Q: What does r2SCAN+rVV10 give for BaSnS2 [Pmn21]?
A: The n(Ba 5p) per atom summed over filled states is 6.0, the occupied Ba 5p band centre relative to the VBM is -12.34 eV, the n(Sn 5s) per atom summed over filled states is 1.8, the occupied Sn 5s band centre relative to the VBM is -5.69 eV, the n(Sn 5p) per atom summed over filled states is 1.8 and the n(S 3p) per atom summed over filled states is 5.0.

Q: What does r2SCAN+U give for tetragonal K2CuCoF6 [P4/mmm]?
A: The n(F 2p) per atom summed over filled states is 5.7 and the E_F-referenced center of mass of the occupied F 2p partial DOS is -4.96 eV.

Task: estimate the r²SCAN result for rhombohedral Rb4YAc3O8 [R-3m].
Answer: n(Ac 5f) per atom summed over filled states 0.5, occupied Ac 5f band centre relative to the VBM -1.15 eV, n(O 2p) per atom summed over filled states 4.9 and occupied O 2p band centre relative to the VBM -1.19 eV

Q: What does r²SCAN give for monoclinic Na5TlSn3 [P21/c]?
A: The n(Sn 5p) per atom summed over filled states is 3.1 and the occupied Sn 5p band centre relative to the VBM is -1.66 eV.

Task: estimate the r²SCAN result for spinel CdIn2O4 [Fd-3m].
Answer: n(Cd 4d) per atom summed over filled states 9.9, occupied Cd 4d band centre relative to the VBM -6.05 eV, n(In 5s) per atom summed over filled states 0.5, occupied In 5s band centre relative to the VBM -4.09 eV, n(In 5p) per atom summed over filled states 0.7 and occupied In 5p band centre relative to the VBM -2.49 eV

Q: What does r²SCAN give for monoclinic SrYb2(PO4)2·2H2O [C2/m]?
A: The n(Yb 5d) per atom summed over filled states is 0.8, the E_F-referenced center of mass of the occupied Yb 5d partial DOS is -7.83 eV, the n(Yb 4f) per atom summed over filled states is 13.7, the E_F-referenced center of mass of the occupied Yb 4f partial DOS is -0.16 eV, the n(H 1s) per atom summed over filled states is 0.2 and the E_F-referenced center of mass of the occupied H 1s partial DOS is -11.00 eV.

Q: What does r2SCAN+rVV10 give for monoclinic C13H17BCl2N2 [Cc]?
A: The n(C 2p) per atom summed over filled states is 2.9, the occupied C 2p band centre relative to the VBM is -4.65 eV, the n(H 1s) per atom summed over filled states is 0.6, the occupied H 1s band centre relative to the VBM is -5.14 eV, the n(B 2p) per atom summed over filled states is 1.6 and the occupied B 2p band centre relative to the VBM is -4.13 eV.

Q: What does r²SCAN give for cubic MnTeS [F-43m]?
A: The n(Mn 3d) per atom summed over filled states is 5.4, the occupied Mn 3d band centre relative to the VBM is -3.58 eV, the n(Te 5s) per atom summed over filled states is 1.9, the occupied Te 5s band centre relative to the VBM is -11.45 eV, the n(Te 5p) per atom summed over filled states is 4.2 and the occupied Te 5p band centre relative to the VBM is -3.07 eV.

Task: estimate the r²SCAN result for monoclinic PdPtIn [C2/m].
Answer: n(In 5p) per atom summed over filled states 2.0 and E_F-referenced center of mass of the occupied In 5p partial DOS -4.21 eV

Q: What does r²SCAN give for YCuSnSe3 [P21/m]?
A: The n(Se 4p) per atom summed over filled states is 4.7 and the occupied Se 4p band centre relative to the VBM is -2.93 eV.

Q: What does r²SCAN give for La17Al4Si9N33 [F-43m]?
A: The n(Si 3p) per atom summed over filled states is 1.0, the occupied Si 3p band centre relative to the VBM is -3.95 eV, the n(N 2p) per atom summed over filled states is 4.2 and the occupied N 2p band centre relative to the VBM is -2.14 eV.

Task: estimate the r²SCAN result for monoclinic Mg2CuGe [P21/m].
Answer: n(Cu 3d) per atom summed over filled states 9.8, E_F-referenced center of mass of the occupied Cu 3d partial DOS -3.48 eV, n(Ge 4s) per atom summed over filled states 1.7, E_F-referenced center of mass of the occupied Ge 4s partial DOS -8.80 eV, n(Ge 4p) per atom summed over filled states 4.1 and E_F-referenced center of mass of the occupied Ge 4p partial DOS -3.10 eV

Task: estimate the r²SCAN result for BaZn2SnSi [I4mm].
Answer: n(Ba 5p) per atom summed over filled states 6.0, E_F-referenced center of mass of the occupied Ba 5p partial DOS -13.88 eV, n(Zn 3d) per atom summed over filled states 10, E_F-referenced center of mass of the occupied Zn 3d partial DOS -7.70 eV, n(Sn 5s) per atom summed over filled states 1.6 and E_F-referenced center of mass of the occupied Sn 5s partial DOS -7.74 eV

Q: What does r2SCAN+rVV10 give for triclinic La6TcBr10 [P-1]?
A: The n(Br 4p) per atom summed over filled states is 5.3 and the occupied Br 4p band centre relative to the VBM is -4.60 eV.

Task: estimate the r²SCAN result for BiSc6S4 [Cmcm].
Answer: n(S 3p) per atom summed over filled states 4.7 and E_F-referenced center of mass of the occupied S 3p partial DOS -5.71 eV

Q: What does r²SCAN give for BiZnF5 [P21/c]?
A: The n(Bi 6s) per atom summed over filled states is 1.8, the occupied Bi 6s band centre relative to the VBM is -7.13 eV, the n(Bi 6p) per atom summed over filled states is 1.0, the occupied Bi 6p band centre relative to the VBM is -3.63 eV, the n(Zn 3d) per atom summed over filled states is 10 and the occupied Zn 3d band centre relative to the VBM is -3.00 eV.

Q: What does r²SCAN give for Sr2Rh3Ga [R-3m]?
A: The n(Rh 4d) per atom summed over filled states is 8.6, the E_F-referenced center of mass of the occupied Rh 4d partial DOS is -1.84 eV, the n(Ga 4s) per atom summed over filled states is 1.3, the E_F-referenced center of mass of the occupied Ga 4s partial DOS is -6.76 eV, the n(Ga 4p) per atom summed over filled states is 2.4 and the E_F-referenced center of mass of the occupied Ga 4p partial DOS is -2.59 eV.

Q: What does r²SCAN give for tetragonal Ta3In [P4/mmm]?
A: The n(Ta 5d) per atom summed over filled states is 4.0, the E_F-referenced center of mass of the occupied Ta 5d partial DOS is -2.10 eV, the n(In 5s) per atom summed over filled states is 1.0, the E_F-referenced center of mass of the occupied In 5s partial DOS is -6.70 eV, the n(In 5p) per atom summed over filled states is 2.5 and the E_F-referenced center of mass of the occupied In 5p partial DOS is -3.16 eV.

Q: What does r²SCAN give for cubic ScRuRhSi [F-43m]?
A: The n(Si 3p) per atom summed over filled states is 2.8 and the E_F-referenced center of mass of the occupied Si 3p partial DOS is -4.71 eV.

Q: What does r²SCAN give for tetragonal CaCu8Sb4 [I4/m]?
A: The n(Cu 3d) per atom summed over filled states is 9.8, the E_F-referenced center of mass of the occupied Cu 3d partial DOS is -3.14 eV, the n(Sb 5s) per atom summed over filled states is 1.7, the E_F-referenced center of mass of the occupied Sb 5s partial DOS is -9.76 eV, the n(Sb 5p) per atom summed over filled states is 4.1 and the E_F-referenced center of mass of the occupied Sb 5p partial DOS is -3.44 eV.

Task: estimate the r²SCAN result for monoclinic Sr3Al2Ge4 [C2/m].
Answer: n(Al 3p) per atom summed over filled states 2.5, E_F-referenced center of mass of the occupied Al 3p partial DOS -3.38 eV, n(Ge 4s) per atom summed over filled states 1.4, E_F-referenced center of mass of the occupied Ge 4s partial DOS -9.21 eV, n(Ge 4p) per atom summed over filled states 3.3 and E_F-referenced center of mass of the occupied Ge 4p partial DOS -3.16 eV

Q: What does r²SCAN give for TlGd(PO4)2 [I-4m2]?
A: The n(Tl 6s) per atom summed over filled states is 0.7, the occupied Tl 6s band centre relative to the VBM is -5.99 eV, the n(Tl 6p) per atom summed over filled states is 0.7, the occupied Tl 6p band centre relative to the VBM is -4.27 eV, the n(Gd 5d) per atom summed over filled states is 1.1 and the occupied Gd 5d band centre relative to the VBM is -3.29 eV.

Task: estimate the r²SCAN result for monoclinic Ba4Pd2Zn [Cm].
Answer: n(Ba 5p) per atom summed over filled states 6.0, E_F-referenced center of mass of the occupied Ba 5p partial DOS -14.33 eV, n(Pd 4d) per atom summed over filled states 9.7, E_F-referenced center of mass of the occupied Pd 4d partial DOS -2.78 eV, n(Zn 3d) per atom summed over filled states 10 and E_F-referenced center of mass of the occupied Zn 3d partial DOS -7.41 eV

Q: What does r²SCAN give for K2Pb2Ge2O7 [P-3]?
A: The n(Ge 4s) per atom summed over filled states is 0.5, the occupied Ge 4s band centre relative to the VBM is -6.80 eV, the n(Ge 4p) per atom summed over filled states is 1.0, the occupied Ge 4p band centre relative to the VBM is -3.64 eV, the n(O 2p) per atom summed over filled states is 5.0 and the occupied O 2p band centre relative to the VBM is -1.94 eV.